According to r²SCAN, L10 NiFe (P4/mmm) has a D(E) averaged from about 0.2 eV below to about 0.2 eV above E$_{F}$ of 0.552 states/eV per atom, an average Fermi velocity of 5.738 10⁵ m/s, a spin polarization ratio near the Fermi energy of -55.65 % and a max. atomic spin moment m$_{s}$ of 3.033 Bohr magnetons. Experiment gives Fe0.5Ni0.5 (alloy, Fm-3m) an ordered moment of 2.6 μB (for Fe, neutron diffraction and magnetometry).
According to SOGGA, the (110) surface of Y4RuNi3 (P4/mmm) (7.1 Å film) has a D(E) averaged from about 0.2 eV below to about 0.2 eV above E$_{F}$ of 0.879 states/eV per atom.
At the r²SCAN level, Sb3 Si1 Ti2 (P$\bar{4}$m2) shows a D(E) averaged from about 0.2 eV below to about 0.2 eV above E$_{F}$ of 0.355 states/eV per atom, an intraband plasma frequency ω$_{p}$ (isotropic average) of 2.909 eV, an intraband plasma energy for polarisation parallel to the basal plane of 3.410 eV, an intraband plasma energy for polarisation parallel to the c axis of 1.458 eV, a ρ$_{0λ}$ averaged over transport directions of 25.99 10⁻¹⁶ Ω m² and an in-plane ρλ product of 18.95 10⁻¹⁶ Ω m².
According to r²SCAN, Hf5 Pd1 (Cmmm) (uniaxially strained by -0.5% along [100]) has a D(E) averaged from about 0.2 eV below to about 0.2 eV above E$_{F}$ of 1.073 states/eV per atom, an elastic strain energy of 0.181 meV per atom and a uniaxial tensile stress (negative in compression) of -0.660 GPa.
According to r²SCAN, Al1 Hf2 O1 (P6$_{3}$/mmc) has a D(E) averaged from about 0.2 eV below to about 0.2 eV above E$_{F}$ of 0.459 states/eV per atom.
At the PBEsol level, Ag1 Ba1 Ca1 Cd1 (Amm2) shows a D(E) averaged from about 0.2 eV below to about 0.2 eV above E$_{F}$ of 0.759 states/eV per atom, an average Fermi velocity of 3.964 10⁵ m/s, a G$_{H}$ of 10.65 GPa, a Hill-averaged Young's modulus of 28.04 GPa, an intraband plasma frequency ω$_{p}$ (isotropic average) of 3.440 eV and a ρ$_{0λ}$ averaged over transport directions of 20.93 10⁻¹⁶ Ω m².
At the PBEsol level, Co1 Mo1 (R$\bar{3}$m) (remark: not the ground state) shows a D(E) averaged from about 0.2 eV below to about 0.2 eV above E$_{F}$ of 1.194 states/eV per atom, an average Fermi velocity of 4.327 10⁵ m/s, a spin polarization ratio near the Fermi energy of -1.24 % and a max. atomic spin moment m$_{s}$ of 0.325 Bohr magnetons.
According to WC, Ag7 Cd1 (Fm$\bar{3}$m) (at the lattice parameters of Ag$_{7}$In) has a D(E) averaged from about 0.2 eV below to about 0.2 eV above E$_{F}$ of 0.293 states/eV per atom.
According to r2SCAN+SOC, Ag2 Au1 Sn2 (P3m1) (at the lattice parameters of Pd$_{2}$AuSn$_{2}$) has a D(E) averaged from about 0.2 eV below to about 0.2 eV above E$_{F}$ of 0.309 states/eV per atom.
At the LDA level, Ag1 In4 Ni1 (P4/mmm) shows a D(E) averaged from about 0.2 eV below to about 0.2 eV above E$_{F}$ of 0.349 states/eV per atom.
According to r²SCAN, Ba2 In1 P2 (Cmc2$_{1}$) ((001) in-plane biaxial strain of +1.5%) (remark: doubtful) has a D(E) averaged from about 0.2 eV below to about 0.2 eV above E$_{F}$ of 0.291 states/eV per atom.
At the BEEF-vdW level, Ba2InGa3 (Cm) shows a D(E) averaged from about 0.2 eV below to about 0.2 eV above E$_{F}$ of 0.175 states/eV per atom.
According to HSE06, Cu1 In1 La2 Si2 (P$\bar{6}$m2) has a D(E) averaged from about 0.2 eV below to about 0.2 eV above E$_{F}$ of 0.449 states/eV per atom, a G$_{H}$ of 48.16 GPa, a Hill-averaged Young's modulus of 119.2 GPa, an elastic stiffness constant C$_{11}$ of 157.7 GPa, an elastic stiffness constant C$_{12}$ of 64.14 GPa and an elastic stiffness constant C$_{13}$ of 39.05 GPa.
According to PBEsol, the (100) face of Er1 Ga1 (Cmcm) (4.3 Å thick film) (remark: doubtful) has a D(E) averaged from about 0.2 eV below to about 0.2 eV above E$_{F}$ of 4.162 states/eV per atom and a spin polarization ratio near the Fermi energy of -84.92 %.
According to r²SCAN, the (10$\bar{1}$0) face of In3 Ni1 Rh2 (P$\bar{3}$m1) (11.6 Å thick film) has a D(E) averaged from about 0.2 eV below to about 0.2 eV above E$_{F}$ of 0.527 states/eV per atom.
According to optB88-vdW, Al3 Co1 Hf1 Ni2 Zr2 (Amm2) (+2% biaxial strain parallel to (001), zero out-of-plane strain) has a D(E) averaged from about 0.2 eV below to about 0.2 eV above E$_{F}$ of 0.734 states/eV per atom.